Computed values

Q: What does PBE0 give for an Al vacancy defect neighboring F replacing O (VAl–FO) in alpha-aluminum oxide (remark: the host may rearrange around F_O–v_Al(+2); the host may rearrange around F_O–v_Al(+1))?
A: The transition level above valence band (+2/+1) is 1.09 eV.